Task: estimate the r2SCAN result for orthorhombic intermetallic Nb2VRu5 (space group No. 55).
Answer: mean atoms-in-molecules (AIM) basin volume for Nb 12.1 Å^3, mean atoms-in-molecules (AIM) basin volume for V 9.2 Å^3 and mean atoms-in-molecules (AIM) basin volume for Ru 16.7 Å^3

Q: What does r²SCAN+rVV10 give for a PbS(110) (Fm-3m)/InP(110) (F-43m) junction, lattice match 2?
A: The interfacial work of separation is 1.04 J m-2, the shortest interfacial contact distance is 2.57 Å and the interfacial dipole shift is -0.753 eV.

Task: estimate the WC result for tetragonal intermetallic RhPt2Zn (100) (space group No. 139) (film 7.7 angstroms in thickness).
Answer: total magnetic moment per atom 0.00 μB/atom

Q: What does r2SCAN give for orthorhombic As3BaLa3S (space group No. 63)?
A: The total magnetic moment per atom is 0.00 μB/atom.